{"compound": "trigonal SnC", "space_group": "No. 156", "method": "r2SCAN+rVV10", "volume of the unit cell [Å³]": 159.5, "number of atoms in the cell": 10, "volume per atom [Å³]": 15.95}
{"compound": "weberite-type Ag2NiCrF7", "space_group": "Imma", "method": "r2SCAN+U", "volume of the unit cell [Å³]": 573.3, "number of formula units Z": 4, "volume per atom [Å³]": 13.03}
{"compound": "In3GaP3Bi", "space_group": "Pmm2", "method": "PET-OMAD-S (machine-learned potential)", "conventional cell volume [Å³]": 210.7, "number of atoms in the cell": 8, "volume per atom [Å³]": 26.34}
{"compound": "trigonal ZrSnS2Te2", "space_group": "No. 156", "method": "SCAN+rVV10", "volume of the conventional unit cell (6 atoms) [Å³]": 164.7, "volume per atom [Å³]": 27.45}
{"compound": "AuAsS", "space_group": "Pca21", "method": "r2SCAN+D4", "cell volume V (Z = 4) [Å³]": 265.2, "volume per atom [Å³]": 22.10}
{"compound": "tetragonal NbWO4", "space_group": "No. 119", "method": "vdW-DF-C09", "conventional cell volume [Å³]": 133.5, "number of atoms in the cell": 12, "volume per atom [Å³]": 11.12}
{"compound": "monoclinic SrCa2ScSe4", "space_group": "No. 10", "method": "r2SCAN+rVV10", "unit-cell volume (8 atoms) [Å³]": 201.3, "volume per atom [Å³]": 25.16}
{"compound": "rhombohedral Na4CdAs2", "space_group": "No. 166", "method": "DFT-r2SCAN", "unit cell volume (hexagonal axes, 21 atoms) [Å³]": 593.8}